DFT results

r²SCAN with spin–orbit coupling gives Ag2 Be1 S4 Si1 (I-4, #82) a spin-splitting energy ΔE (VB) of 10 meV and a spin-splitting energy ΔE (CB) of 0.00 meV.
r²SCAN with spin–orbit coupling predicts that LiBaScBr6 (P-31c) has a spin-splitting energy ΔE (VB) of 0.00 meV, a k-linear spin-splitting coefficient of the valence band of 0.00 eV Å, a spin-splitting energy ΔE (CB) of 0.00 meV and a linear spin-splitting coefficient of the conduction band of 0.00 eV Å.
r²SCAN with spin–orbit coupling gives Ba4Zr3O10 (I4/mmm) a spin-splitting energy ΔE (VB) of 0.00 meV, a k-linear spin-splitting coefficient of the valence band of 0.00 eV Å, a spin-splitting energy ΔE (CB) of 0.00 meV and a linear spin-splitting coefficient of the conduction band of 0.00 eV Å.
r²SCAN with spin–orbit coupling gives alpha-quartz-type boron arsenate a spin-splitting energy ΔE (VB) of 0.00 meV and a spin-splitting energy ΔE (CB) of 0.00 meV.
r²SCAN with spin–orbit coupling predicts that IrSe2F (P3m1) has a spin-splitting energy ΔE (VB) of 79 meV and a spin-splitting energy ΔE (CB) of 300 meV.
r²SCAN with spin–orbit coupling predicts that C4H5N3S (P21/c, #14) has a spin-splitting energy ΔE (VB) of 0.00 meV, a k-linear spin-splitting coefficient of the valence band of 0.00 eV Å, a spin-splitting energy ΔE (CB) of 0.00 meV and a linear spin-splitting coefficient of the conduction band of 0.00 eV Å.
r²SCAN with spin–orbit coupling gives In2 O6 Sr3 (I4/mmm, #139) a spin-splitting energy ΔE (VB) of 0.00 meV, a k-linear spin-splitting coefficient of the valence band of 0.00 eV Å, a spin-splitting energy ΔE (CB) of 0.00 meV and a linear spin-splitting coefficient of the conduction band of 0.00 eV Å.
r²SCAN with spin–orbit coupling predicts that C10H11N3O3 (Cc) has a spin-splitting energy ΔE (VB) of 0.00 meV and a spin-splitting energy ΔE (CB) of 0.00 meV.